At the r²SCAN level, monoclinic IrWO6 (#14) shows a net moment of 0.00 μB/formula unit.
At the HSE level, tetragonal EuNiZnAl2 (#107) (remark: another spin order may be lower) shows a net magnetic moment of 7.17 μB per formula unit.
According to r²SCAN, trigonal AgAsTeO6 (#163) has a total magnetic moment of 0.00 μB/formula unit.
According to r²SCAN, tetragonal Zr8N5 (#115) has a M_tot of 0.00 μB per formula unit.
At the r²SCAN level, orthorhombic BaZrS3 (#36) shows a M_tot per f.u. of 0.00 Bohr magnetons.
According to r²SCAN, orthorhombic Bi2Si2O7 (#41) has a net magnetic moment of 0.00 μB/formula unit.
According to r²SCAN, trigonal TlPbCrF6 (#163) (remark: another spin order may be lower) has a total magnetic moment of 3.00 μB per formula unit.
At the HSE level, cubic ZrFeCo4 (#216) shows a magnetic moment of 8.78 μB per formula unit.
According to r²SCAN+SOC, cubic WCo (#221) (remark: not the ground state) has a total magnetic moment per formula unit of 2.32 μB.
At the r²SCAN level, Ti4CoSn (P4/mcc) shows a magnetic moment per formula unit of 0.00 μB.
At the r²SCAN level, orthorhombic MnFe7B4 (#35) (remark: another spin order may be lower) shows a magnetic moment of 17.48 μB per formula unit.
At the r²SCAN level, tetragonal BaMn2Bi2 (#139) (remark: not the ground state; doubtful: it relaxed to a cell whose proportions differ from the given one's by over 8%) shows a magnetic moment per formula unit of 9.41 μB.